{"formula": "AlPS2Se2", "sg": "P1, No. 1", "xc": "GGA-PBEsol", "volume of the unit cell [Å³]": 142.6, "number of formula units Z": 1}
{"formula": "La6CoGa3", "sg": "P21/c, No. 14", "xc": "r2SCAN meta-GGA", "volume of the unit cell (Z = 2) [Å³]": 558.8}